Calculated properties

At the PBEsol level, Sc2Co2Al intermetallic in Immm, no. 71 shows a cell volume V of 153.5 Å³, a number of atoms in the cell of 10 and a volume per atom of 15.35 Å³.
According to PBEsol, ZrTiSi4 (zirconium titanium silicide) in F222, no. 22 has a unit cell volume of 362.0 Å³ and a number of formula units Z of 4.
At the PBE level, TiBi2S6 (titanium bismuth sulfide) in Fdd2, no. 43 shows a unit cell volume of 2561 Å³, a number of formula units Z of 8 and a volume per atom of 35.56 Å³.
At the PBEsol level, B20 manganese monosilicide in P2_13, no. 198 shows a conventional cell volume of 89.36 Å³, a number of formula units Z of 4 and a volume per atom of 11.17 Å³.
According to PBEsol, V3Cu in Cmmm has a volume of the conventional unit cell (Z = 2) of 100.0 Å³.
At the r²SCAN level, dhcp Al in P63/mmc shows a conventional cell volume (4 atoms) of 63.88 Å³.
According to HSE06, YSr2SbO6 in Fm-3m, no. 225 has a conventional cell volume (40 atoms) of 570.4 Å³.
According to r²SCAN+rVV10, Bi3TeSe6 in P2_1/m, no. 11 has a unit-cell volume (20 atoms) of 606.6 Å³.
At the r²SCAN level, Li2BaSnS4 in I-42m shows a unit cell volume (Z = 2) of 383.7 Å³.
According to HISS, TaW5 in Cmmm has a cell volume of 192.1 Å³, a number of formula units Z of 2 and a volume per atom of 16.01 Å³.
At the SCAN level, CuAu-ordered Ga2SbAs shows a volume of the conventional unit cell of 102.9 Å³, a number of formula units Z of 1 and a volume per atom of 25.73 Å³.
According to r²SCAN, MoAg intermetallic in Pmma, no. 51 has a cell volume (4 atoms) of 65.03 Å³ and a volume per atom of 16.26 Å³.
At the PBE level, TaTiSiGe in Cm, no. 8 shows a unit cell volume of 128.4 Å³ and a number of formula units Z of 2.
According to r²SCAN+rVV10, UBrCl4 in P-1 has a conventional cell volume of 367.4 Å³ and a number of formula units Z of 2.
At the r²SCAN level, MgZnO2 (magnesium zinc oxide) in Pmc2_1, no. 26 shows a cell volume of 94.48 Å³ and a number of formula units Z of 2.
At the PBE level, SrAl2ZrO6 in R32 shows a unit cell volume (hexagonal axes, 30 atoms) of 315.8 Å³ and a volume per atom of 10.53 Å³.
According to PBEsol, beta-LiAl in Fd-3m has a unit-cell volume (Z = 8) of 254.3 Å³.
At the r²SCAN+rVV10 level, CaTi2SnO6 (calcium titanium tin oxide) in Pmc2_1, no. 26 shows a cell volume of 235.8 Å³ and a number of formula units Z of 2.
At the r²SCAN+rVV10 level, BaPb3 in R-3m shows a unit cell volume (hexagonal axes) of 1198 Å³ and a number of formula units Z of 9.
According to PBE+U, EuCoC4 (europium cobalt carbide) in Pbam, no. 55 has a conventional cell volume (Z = 4) of 262.6 Å³.
According to r²SCAN, Ti4MoBi in C2/m has a unit cell volume (Z = 2) of 213.0 Å³ and a volume per atom of 17.75 Å³.
At the r²SCAN+rVV10 level, VSe2 in P-6m2 shows a unit cell volume of 246.4 Å³ and a number of formula units Z of 4.
At the PET-OMat-S (machine-learned potential) level, L10 PtNi shows a unit-cell volume of 26.63 Å³ and a number of formula units Z of 1.
At the r²SCAN+U level, LiNi3O4 (lithium nickel oxide) in C2/m, no. 12 shows a unit-cell volume of 282.2 Å³ and a number of atoms in the cell of 32.
At the PET-OMat-S (machine-learned potential) level, stannite SnHgCu2Se4 in I-42m, no. 121 shows a volume of the conventional unit cell of 407.9 Å³, a number of atoms in the cell of 16 and a volume per atom of 25.49 Å³.
According to HSE06+D3(BJ), HfSnS2Te2 in P3m1 has a conventional cell volume of 151.5 Å³ and a number of atoms in the cell of 6.
According to r²SCAN+U, Ni2NbO5 (nickel niobium oxide) in P-1, no. 2 has a unit cell volume (16 atoms) of 180.3 Å³.
At the optB86b-vdW level, Al16SbAs15S48 in Cm, no. 8 shows a unit cell volume of 3450 Å³ and a number of formula units Z of 2.
According to HSE06, Mg6NbV2Pb3 intermetallic in C2/m, no. 12 has a unit cell volume (24 atoms) of 497.9 Å³ and a volume per atom of 20.75 Å³.
According to r²SCAN+U, MnAgSbBr6 in Pnn2, no. 34 has a conventional cell volume (Z = 2) of 532.3 Å³.
At the MACE-MPA-0+D3(BJ) (machine-learned potential) level, CdSnZn2O4 (cadmium tin zinc oxide) in Imm2, no. 44 shows a volume of the conventional unit cell of 242.0 Å³ and a number of atoms in the cell of 16.
According to PET-OMat-S (machine-learned potential), Y2Nb3FeGe4 (yttrium niobium iron germanide) in C222, no. 21 has a unit cell volume of 383.2 Å³ and a number of atoms in the cell of 20.